DFT results

According to r²SCAN, Ti₂NaCl₆ [#162] has a total magnetic moment of 3.00 μB per formula unit. At the r²SCAN level, RaSb₂O₆ [#63] shows a total magnetic moment of 0.00 μB per formula unit. At the r2SCAN+rVV10 level, Os₄ThB₄ [#86] shows a total magnetic moment of 0.00 μB per formula unit. According to r²SCAN, CaTlCl₃ [#63] has a total magnetic moment of 0.00 μB per formula unit. At the PBEsol+SOC level, DyFe2O6 [P-31m] shows a total magnetic moment of 0.28 μB per formula unit. According to r²SCAN, MnCoCa₃O₆ [#167] has a total magnetic moment of 0.00 μB per formula unit. At the B3LYP level, GdK₃F₆ [#14] shows a total magnetic moment of 7.0 μB per formula unit. At the r²SCAN level, Ti2V2Ru [I4/mmm] shows a total magnetic moment of 0.00 μB per formula unit. At the r2SCAN+U+rVV10 level, VOCl [#59] shows a total magnetic moment of 0.00 μB per formula unit. According to AM05, Sn₂CuNi₈Co [#156] (remark: another spin order may be lower) has a total magnetic moment of 3.16 μB per formula unit. According to r²SCAN, NpLi₂Cl₆ [#136] has a total magnetic moment of 0.00 μB per formula unit. At the PBEsol level, VNaS₂ [#12] shows a total magnetic moment of 0.00 μB per formula unit. According to r²SCAN, Tl₄Y₃Ge [#140] has a total magnetic moment of 0.00 μB per formula unit. According to r2SCAN+rVV10, H5BNCl [Cmc21] has a total magnetic moment of 0.00 μB per formula unit. According to PBEsol+SOC, Bi₂SmLi₃ [#164] (remark: other calculations of this phase find no net moment) has a total magnetic moment of 5.48 μB per formula unit. At the r2SCAN+rVV10 level, SrPb2O [I4/mmm] shows a total magnetic moment of 0.00 μB per formula unit. At the r²SCAN level, Re₂Cu₃O₉ [#2] shows a total magnetic moment of 1.00 μB per formula unit. According to PBE, Gd₉O₆N₅ [#10] has a total magnetic moment of 7.0 μB per formula unit. At the r²SCAN level, GdVB₂O₆ [#148] shows a total magnetic moment of 0.00 μB per formula unit. At the r2SCAN+rVV10 level, FeRbSeS [#71] shows a total magnetic moment of 0.00 μB per formula unit. At the r2SCAN+rVV10 level, TiAg₂Cs₂S₄ [#132] shows a total magnetic moment of 0.00 μB per formula unit. At the PBE+U level, In₂CoF₈ [#14] (remark: another spin order may be lower) shows a total magnetic moment of 3.00 μB per formula unit. At the r²SCAN level, Ta₆GeBi [#123] shows a total magnetic moment of 0.00 μB per formula unit. According to r2SCAN+U, FeMn₂LiF₈ [#2] has a total magnetic moment of 5.00 μB per formula unit.